Computed values

crystal  symmetry  functional  result
Fe$_{2}$KI$_{8}$  C2/m, monoclinic  r2SCAN+U+rVV10  Fe–I nearest-neighbor distance 2.54 Å; K–I nearest-neighbor distance 3.48 Å
boron oxide-II  -  DFT-r2SCAN  B–O nearest-neighbor distance 1.38 Å
CdLaCsTe$_{3}$  Cmcm, orthorhombic  r2SCAN+rVV10  Cd–Te nearest-neighbor distance 2.81 Å; La–Te nearest-neighbor distance 3.23 Å; Cs–Te nearest-neighbor distance 3.81 Å
AgPd$_{14}$Ti  P4/mmm, tetragonal  DFT-r2SCAN  Ti–Pd nearest-neighbor distance 2.72 Å; NN Pd–Pd separation 2.73 Å; Pd–Ag nearest-neighbor distance 2.77 Å
GdRhPO  P4/nmm  DFT-r2SCAN  Gd–O nearest-neighbor distance 2.28 Å; Rh–P nearest-neighbor distance 2.34 Å
MoW  Imma, orthorhombic  DFT-r2SCAN  W–Mo nearest-neighbor distance 2.74 Å
Al$_{3}$Pt$_{2}$Hf  Pmc2$_{1}$, orthorhombic  DFT-r2SCAN  Pt–Al nearest-neighbor distance 2.47 Å; Hf–Pt nearest-neighbor distance 2.78 Å
UFe2Ni  P4/mmm  DFT-r2SCAN  Fe–Ni nearest-neighbor distance 2.67 Å; U–Fe nearest-neighbor distance 2.67 Å
CuIr$_{5}$Sc$_{6}$  Cmmm, orthorhombic  DFT-r2SCAN  Sc–Ir nearest-neighbor distance 2.77 Å; Sc–Cu nearest-neighbor distance 2.78 Å
BaSrBe2Cl8  R-3  r2SCAN+rVV10  Be–Cl nearest-neighbor distance 2.00 Å; Sr–Cl nearest-neighbor distance 2.90 Å; Ba–Cl nearest-neighbor distance 3.32 Å
IrTa$_{2}$Ti  P4$_{2}$/mmc, tetragonal  DFT-r2SCAN  NN Ti–Ti separation 2.54 Å; NN Ta–Ta separation 2.55 Å; Ta–Ir nearest-neighbor distance 2.84 Å
RuMn$_{3}$Ca$_{4}$Si$_{4}$  P$\bar{4}$m2, tetragonal  DFT-r2SCAN  Mn–Si nearest-neighbor distance 2.45 Å; Ru–Si nearest-neighbor distance 2.45 Å; Ca–Si nearest-neighbor distance 3.07 Å; Ca–Mn nearest-neighbor distance 3.08 Å
La2NbRh4As3  P-4m2  DFT-r2SCAN  Rh–As nearest-neighbor distance 2.47 Å; Nb–Rh nearest-neighbor distance 2.53 Å; La–As nearest-neighbor distance 3.19 Å
copper(II) selenide (CuSe)  P6$_{3}$mc, hexagonal  DFT-r2SCAN  Cu–Se nearest-neighbor distance 2.35 Å
ZnPdRh$_{2}$Sc$_{4}$  R$\bar{3}$m, rhombohedral  DFT-r2SCAN  Sc–Pd nearest-neighbor distance 2.81 Å; Sc–Rh nearest-neighbor distance 2.81 Å; Sc–Zn nearest-neighbor distance 2.83 Å
Al$_{2}$GaZnYb  I4mm, tetragonal  DFT-r2SCAN  Zn–Ga nearest-neighbor distance 2.41 Å; Zn–Al nearest-neighbor distance 2.55 Å; Yb–Ga nearest-neighbor distance 3.12 Å
MnCo  Cmmm  DFT-r2SCAN  NN Co–Co separation 2.43 Å; Mn–Co nearest-neighbor distance 2.46 Å
Sc2Pt2Si  C2/c  DFT-r2SCAN  Pt–Si nearest-neighbor distance 2.47 Å; Sc–Pt nearest-neighbor distance 2.77 Å
K3OI  Pm-3m  r2SCAN+rVV10  K–O nearest-neighbor distance 2.62 Å; K–I nearest-neighbor distance 3.71 Å
DyTbNBrCl$_{2}$  C2/m, monoclinic  r2SCAN+rVV10  Dy–N nearest-neighbor distance 2.22 Å; Tb–N nearest-neighbor distance 2.30 Å; Dy–Cl nearest-neighbor distance 2.74 Å; Tb–Cl nearest-neighbor distance 2.76 Å; Dy–Br nearest-neighbor distance 2.88 Å
In$_{9}$Mg$_{2}$Ca$_{3}$  Immm, orthorhombic  DFT-r2SCAN  NN In–In separation 2.86 Å; Mg–In nearest-neighbor distance 2.95 Å; Ca–In nearest-neighbor distance 3.39 Å
Ba4Sn5Ge2  P2/m  DFT-r2SCAN  NN Ge–Ge separation 2.50 Å; Sn–Ge nearest-neighbor distance 2.73 Å; NN Sn–Sn separation 2.95 Å; Ba–Sn nearest-neighbor distance 3.60 Å
η-Co$_{3}$Mo$_{3}$N  -  DFT-r2SCAN  Mo–N nearest-neighbor distance 2.10 Å; NN Co–Co separation 2.36 Å
Cu$_{5}$Pt$_{6}$Pd  P2/m, monoclinic  DFT-r2SCAN  Pt–Cu nearest-neighbor distance 2.63 Å; Pd–Pt nearest-neighbor distance 2.69 Å